{"compound": "Y4RuBi", "space_group": "No. 15", "system": "recoil-free γ-ray resonance absorption by ruthenium-99", "method": "DFT (r2SCAN)", "δ(Ru) relative to metallic Ru [mm/s]": 0.15, "Ru quadrupole coupling constant [mm/s]": -0.73, "main component Vzz of the EFG tensor at Ru [×10²¹ V/m²]": -9.37, "EFG asymmetry parameter η at the Ru site": 0.14}